DFT results

With r²SCAN+rVV10, we obtain for I4$_1$/a CaMoO$_4$(112) covered by Fm-3m Na$_2$O(111) an ideal work of separation (W$_{sep}$) of 0.408 J/m^2, a minimum interfacial distance of 2.41 Å and a dipole potential step across the interface of -1.09 eV.

Calculations on IrCuZn$_3$ (C2/m, No. 12) with r²SCAN yield a real dielectric function ε$_1$(633 nm) of -4.4 and an imaginary permittivity ε″ at 633 nm of 19.

Calculations on CaMgRh (Pnma, No. 62) with r²SCAN yield a CIE 1976 lightness of 81, a CIELAB red-green coordinate a* of 1, a b* value of 2 and a chroma C* of 2.

With r²SCAN+SOC, we obtain for KBaCuH$_4$ (P2$_1$/m, No. 11) a VB spin splitting of 0.00 meV, an α (VB spin splitting) of 0.00 eV Å, a spin splitting of the conduction band of 0.00 meV and a spin-splitting strength α in the conduction band of 0.00 eV Å.

With r²SCAN, we obtain for ordered Mg$_{0.125}$Zn$_{0.875}$O (Cm, No. 8) an electron Fröhlich parameter α$_e$ of 0.853, an electron polaron binding energy of 61 meV, an e⁻ polaron eff. mass of 0.27 mₑ, a Fröhlich coupling constant α for holes of 2.37, a stabilisation energy of the hole polaron of 174 meV and a hole polaron effective mass of 3.4 mₑ.

With r²SCAN, we obtain for Ta$_2$Cr$_3$Si (P6$_3$/mmc, No. 194) a ρλ along the worst axis of 27.9 ×10⁻¹⁶ Ω m².

Calculations on AgInSe (Cmcm, No. 63) (on the lattice of KInSe) with GGA-PBEsol (remark: without LO-TO splitting) yield a top zone-centre optical mode of 173 1/cm.

With HSE06, we obtain for MgPd$_5$Zn$_2$(100) (I4/mmm, No. 139) (6.1 Å film) (remark: doubtful: it includes the strain energy of another functional's geometry) a surface energy of 1.4 J/m^2.

With r²SCAN+U, we obtain for AgNiFeF6 (P-31c) an average Ag vibrational frequency ω$_{av}$ of 83 1/cm, an average Ni vibrational frequency ω$_{av}$ of 229 1/cm, an average Fe vibrational frequency ω$_{av}$ of 272 1/cm and an average F vibrational frequency ω$_{av}$ of 293 1/cm.

With r²SCAN, we obtain for Zr$_4$AuSnC$_2$ (P-6m2, No. 187) (remark: metallic, and in good metals electrons carry most of the heat) an electronic contribution to the thermal conductivity at 300 K (Wiedemann–Franz law) of 13 W/m-K, a Pugh's ratio B/G of 2.46, a longitudinal wave speed c$_L$ of 5.19 km/s, a shear wave velocity of 2.66 km/s, an average sound speed v$_{avg}$ of 2.98 km/s, a Debye temperature θ$_D$ of 342 K and a κ$_L$,min of 0.87 W/m-K.

Calculations on TlHgIrF6 (P-31c) with r²SCAN shifted to the HSE06 gap+SOC yield a n$_o$(589 nm) of 2.87 and a real part of the refractive index for E ∥ c at 589 nm of 1.79.

With r²SCAN+rVV10, we obtain for C6HCl6N (Pbcm) an average QTAIM charge of C of 0.36 e, an average QTAIM charge of H of 0.14 e, an average QTAIM charge of N of -1.28 e and an average QTAIM charge of Cl of -0.17 e.

Calculations on CsNiRhCl$_6$ (P-31m, No. 162) with r²SCAN+rVV10 yield a formation energy per atom of -1.2 eV per atom.

With N12, we obtain for SrLaZn$_2$Si$_2$ (C2/c, No. 15) (remark: doubtful: it includes the strain energy of another functional's geometry) a formation energy per atom of -0.5 eV per atom.

With SCAN, we obtain for a neutral N vacancy (next to 3 Ge) in Zr2Ge3SiN8 (Imm2) (28-atom cell) a computed largest eigenvalue gap in the neighborhood of the Fermi level of 0.611 eV and a computed electronic gap between occupied and empty levels of 0.000 eV.

Calculations on K$_3$NbO(HF$_2$)F$_5$ (C2/c, No. 15) with HSE06 yield a computed lowest direct bandgap of 6.31 eV and a computed E$_g$^SOC of 6.30 eV.